Simulation summary

DFT (r2SCAN) predicts that Ni12IrCu3 (P4/mmm, #123) has a total spin moment of 8.51 μB per formula unit.
DFT (r2SCAN) gives RuBe2 (P6_3/mmc, #194) (remark: the magnetic order is undecided) a total spin moment of 0.32 μB per formula unit.